Calculated properties

DFT (PBEsol) gives M-type lutetium tantalate (LuTaO4) a lowest optical phonon at the zone centre (negative if imaginary) of 103.5 cm⁻¹, a mean linear thermal expansion coefficient at 300 K of 6.637 10⁻⁶/K, a mean Grüneisen parameter at 300 K of 1.256, a heat capacity at constant pressure at 300 K of 115.20 J/(mol K) and an entropy at 298.15 K of 122.16 J/(mol K).
PBEsol+DMFT predicts that the (010) surface plane of Mo2Co3Si4 [Imm2, #44] (thickness t = 17.3 Å) has an electronic heat capacity coefficient γ of 8.973 mJ/(mol K²).
DFT (r2SCAN) predicts that SrLa3O4Se3 [Amm2] has an energy above hull of 46 meV/atom, a cohesive energy of 5.85 eV/atom, a states at Fermi level of 0.15 per eV per atom, an unenhanced Sommerfeld coefficient of 3.7 mJ/(mol K²) and a density of 5.62 g/cm³.
DFT (r2SCAN) gives SrAu4As2 [P42/mnm, #136] an energy above hull of 106 meV/atom, a cohesive energy of 3.39 eV/atom, a states at Fermi level of 0.28 per eV per atom, an unenhanced Sommerfeld coefficient of 4.62 mJ/(mol K²), a density of 11.72 g/cm³ and a formation energy with spin-orbit coupling of -0.354 eV/atom.
PBEsol+DMFT predicts that PdCuPSeS [Cmc21, #36] (constrained to the PdCuAsSeS lattice) has an electronic heat capacity coefficient γ of 3.460 mJ/(mol K²).
DFT (r2SCAN) gives Sr3Zn2Ga2 [C2/m, #12] an energy above hull of 40 meV/atom, a cohesive energy of 2.35 eV/atom, a states at Fermi level of 0.65 per eV per atom, an unenhanced Sommerfeld coefficient of 10.71 mJ/(mol K²) and a density of 4.36 g/cm³.
DFT (r2SCAN) gives Hf3Ru2Ag [P4/mmm] an energy above hull of 78 meV/atom, a cohesive energy of 6.29 eV/atom, a states at Fermi level of 0.43 per eV per atom, an unenhanced Sommerfeld coefficient of 6.12 mJ/(mol K²), a density of 13.14 g/cm³ and a formation energy with spin-orbit coupling of -0.542 eV/atom.
DFT (r2SCAN) predicts that hexagonal MnFeP [P-62m] has an energy above hull of 0.0 meV/atom, a cohesive energy of 4.30 eV/atom, a states at Fermi level of 0.26 per eV per atom, an unenhanced Sommerfeld coefficient of 1.86 mJ/(mol K²) and a density of 6.83 g/cm³.
PBEsol+DMFT gives TiNbCo4 [Pmma, #51] an electronic heat capacity coefficient γ of 37.584 mJ/(mol K²).
r2SCAN+rVV10 gives amorphous Si45H40N15 at 2.065 g/cm³ (remark: a learned potential made the glass) a vibrational entropy at 300 K of 1.44 k_B per atom and a zero-point energy of 139 meV/atom.
r2SCAN+rVV10 gives K6MgBr8 [Fm-3m, #225] an isochoric heat capacity (50 K) of 195 J/(mol K), an isochoric heat capacity (100 K) of 306 J/(mol K), an isochoric heat capacity (200 K) of 354 J/(mol K), an isochoric heat capacity (298 K) of 364 J/(mol K), an isochoric heat capacity (600 K) of 372 J/(mol K) and an isochoric heat capacity (1000 K) of 374 J/(mol K).
DFT (r2SCAN) predicts that La2Co12As7 [P-6, #174] has an energy above hull of 97 meV/atom, a cohesive energy of 4.38 eV/atom, a states at Fermi level of 0.44 per eV per atom, an unenhanced Sommerfeld coefficient of 22.1 mJ/(mol K²) and a density of 8.51 g/cm³.
PBEsol+DMFT predicts that ordered Ba0.5Sr0.5RhO3 [P3m1, #156] has an electronic heat capacity coefficient γ of 9.695 mJ/(mol K²).
DFT (PBEsol) gives Rb2NaRhF6 [Fm-3m, #225] a lowest optical phonon at the zone centre (negative if imaginary) of 67.38 cm⁻¹, a mean linear thermal expansion coefficient at 300 K of 26.57 10⁻⁶/K, a mean Grüneisen parameter at 300 K of 1.527, a heat capacity at constant pressure at 300 K of 227.5 J/(mol K) and an entropy at 298.15 K of 307.1 J/(mol K).
DFT (r2SCAN) gives TlBSe3 [Cc] an isochoric heat capacity (50 K) of 53.0 J/(mol K), an isochoric heat capacity (100 K) of 77.5 J/(mol K), an isochoric heat capacity (200 K) of 99.0 J/(mol K), an isochoric heat capacity (298 K) of 109.5 J/(mol K), an isochoric heat capacity (600 K) of 120.0 J/(mol K) and an isochoric heat capacity (1000 K) of 123.0 J/(mol K).
In experiments on unstrained Ti (P63/mmc), the Sommerfeld coefficient is 3.41 mJ/(mol K²). PBEsol+DMFT predicts that α-Ti [P63/mmc] (-2% uniaxial strain along [0001]) has an electronic heat capacity coefficient γ of 2.566 mJ/(mol K²).